## triclinic CrAl₁₈Y₉Ca₃SiO₄₈ (P1)
r2SCAN+U results
total spin moment: 1.00 μB/formula unit

## SbPCl10 (P4/n)
r2SCAN+D4 results
total spin moment per formula unit: 0.00 μB

## Mg2InPN4 (Pmn21)
r2SCAN meta-GGA results
net moment per formula unit: 0.00 μB

## tetragonal CuNiBaGe₂ (I4̄m2)
r2SCAN meta-GGA results
net magnetisation: 0.00 μB per formula unit

## trigonal SnVS₄ (P3̄m1)
vdW-DF results
remark: another spin order may be lower
net magnetic moment: 1.01 μB per formula unit

## orthorhombic MoSeS (Pnnm)
r2SCAN meta-GGA results
total magnetic moment per formula unit: 0.00 μB

## double perovskite OsCrSr₂O₆ (Fm3̄m)
r2SCAN+rVV10 results
net moment m per formula unit: 0.00 Bohr magnetons

## orthorhombic Ga₂₄Th₁₀RbCs₄ (Pmm2)
r2SCAN+rVV10 results
remark: the magnetic order is undecided
magnetic moment: 0.66 μB/formula unit

## tetragonal CuGdSrO₄ (I4mm)
DFT (PBEsol) results
remark: another spin order may be lower
magnetic moment per formula unit: 7.00 μB

## CrSbO4 (Cmmm)
DFT (PBEsol) results
remark: other calculations of this phase find no net moment
magnetic moment: 2.97 μB/formula unit

## tetragonal Be₇Cd₃₂AgTe₄₀ (I4̄)
r2SCAN+rVV10 results
total magnetic moment per formula unit: 0.00 μB

## tetragonal ScCaAs (I4/mmm)
r2SCAN meta-GGA results
remark: the magnetic order is undecided
total spin moment: 0.7 μB per formula unit

## natrotantite (Ta₄Na₂O₁₁)
r2SCAN meta-GGA results
total magnetic moment: 0.00 μB per formula unit

## orthorhombic CuGd₃Si₃ (Imm2)
r2SCAN meta-GGA results
total spin moment: 22.88 μB/formula unit

## tetragonal NiK₂O₂ (I4/mmm)
r2SCAN+U results
total magnetic moment per formula unit: 0.00 μB

## LaTh3C3N (Pm-3m)
DFT (PBE) results
total spin moment per formula unit: 0.00 μB

## tetragonal SnCo₂Fe (P4/mmm)
OFR2 results
remark: another spin order may be lower
total spin moment: 5.46 μB/formula unit

## monoclinic Co₂MgCa₂ (C2/m)
optB88-vdW results
remark: another spin order may be lower
total magnetic moment: 1.34 μB/formula unit

## trigonal InFe₃O₆ (P3̄m1)
r2SCAN+rVV10 results
net moment: 0.00 μB/formula unit

## tetragonal Al₂FeRu (P4/mmm)
DFT (PBEsol) results
remark: doubtful; other calculations of this phase find no net moment
magnetic moment: 0.88 μB per formula unit

## hexagonal YSiO₃F (P6̄2c)
r2SCAN meta-GGA results
net magnetic moment: 0.00 μB/formula unit

## In2Ga3 (R-3m)
r2SCAN meta-GGA results
net moment per formula unit: 0.00 μB

## cubic Mo₃Gd₂O₁₂ (Ia3̄d)
r2SCAN meta-GGA results
remark: the magnetic order is undecided
net moment: 0.00 μB/formula unit

## D03 Fe₃Si
BEEF-vdW results
net moment m per formula unit: 5.26 Bohr magnetons